Simulation summary

| compound | symmetry | theory | result |
|---|---|---|---|
| Ni₉NbAs₂ | P4/mmm | r²SCAN | volume of the conventional unit cell (12 atoms) 138.6 Å³; volume per atom 11.55 Å³ |
| Au₃AgBa₄Sb₄ | C2 | GGA-PBEsol | volume of the conventional unit cell (Z = 2) 725.9 Å³ |